Simulation summary

ZnSiAs2 (R3m, #160), at 3 GPa by DFT (PBEsol) -> density of states within about 0.2 eV of the Fermi energy 0.147 states/eV per atom
CeS3 (Cmcm, #63) by r²SCAN+rVV10 -> electron affinity of the monolayer 5.57 eV, vertical distance between the top and bottom atoms of a layer 6.00 angstrom, layer-to-layer distance in the crystal 9.08 angstrom, shortest interatomic distance between layers 3.69 angstrom
Ra2FeTaO6 (Fm-3m, #225), neutral Ra vacancy (V_Ra), 40 atoms per supercell, pure elements as reference by DFT (r2SCAN) (remark: not the ground state) -> formation energy 8.8 eV
Cs2In3 (I4/mmm, #139), valence-band holes by HSE06+SOC -> Seebeck coefficient S at T = 900 K and doping concentration 1e+18 cm⁻³ -118 μV/K, Seebeck coefficient S at T = 900 K and doping concentration 1e+19 cm⁻³ -97 μV/K, Seebeck coefficient S at T = 900 K and doping concentration 1e+20 cm⁻³ 105 μV/K, Seebeck coefficient S at T = 900 K and doping concentration 1e+21 cm⁻³ 85 μV/K
Cu2MoS4 (P-42m, #111), Nb substitutional on Mo (Nb_Mo) by DD-RSH-CAM -> charge-state transition level (+1/0) referenced to the VBM 0.39 eV, donor ionization energy (+1/0) 1.88 eV, acceptor ionization energy (0/-1) 0.67 eV, charge-state transition level (0/-1) under the CBM 1.60 eV
wurtzite-derived Zn2PN3, valence-band holes by r²SCAN+SOC -> Seebeck coefficient S at T = 900 K and doping concentration 1e+18 cm⁻³ 776 μV/K, Seebeck coefficient S at T = 900 K and doping concentration 1e+19 cm⁻³ 577 μV/K, Seebeck coefficient S at T = 900 K and doping concentration 1e+20 cm⁻³ 382 μV/K, Seebeck coefficient S at T = 900 K and doping concentration 1e+21 cm⁻³ 201 μV/K
Ti2CrRu (P4/mmm, #123) by DFT (r2SCAN) -> reflection dip wavelength λ_dip 510 nm, reflectivity at the dip wavelength 53 %
EuCuP (P63/mmc, #194) by DFT (r2SCAN) -> resistivity–mean free path product along the worst axis 92.4 ×10⁻¹⁶ Ω m², transport spin polarization 84 %
SrNi4In6 (I-42m, #121) by DFT (r2SCAN) -> cell volume per atom 20 Å^3/atom
SrAl2Si2O8 (P-3c1, #165) by hybrid DFT (HSE06) -> calculated band gap 6.6 eV
Y3ScO6 (R-3, #148), Zr substitutional on Sc (Zr_Sc), 3b site (0, 0, 0.5) by hybrid DFT (HSE06) -> charge-state transition level (-2/-3) referenced to the VBM 6.16 eV, charge-state transition level (-2/-3) under the CBM 0.02 eV
Rb2Te5 (C2/m, #12), negative charge carriers (e⁻) by r²SCAN+SOC (remark: The undoped crystal's own electrons and holes change the coefficient by 10 μV/K or more up to 10¹⁸ per cm³ at 600 K and up to 10¹⁹ at 900 K, and the second set's often at heavier doping and lower temperature too. Those values hang on the gap, and on giving electrons and holes the same relaxation time. r2SCAN usually makes a gap too narrow. HSE06 gives these bands a gap of 0.76 eV) -> Seebeck coefficient S at T = 300 K and doping concentration 1e+18 cm⁻³ -527 μV/K, Seebeck coefficient S at T = 300 K and doping concentration 1e+19 cm⁻³ -334 μV/K, Seebeck coefficient S at T = 300 K and doping concentration 1e+20 cm⁻³ -168 μV/K, Seebeck coefficient S at T = 300 K and doping concentration 1e+21 cm⁻³ -43 μV/K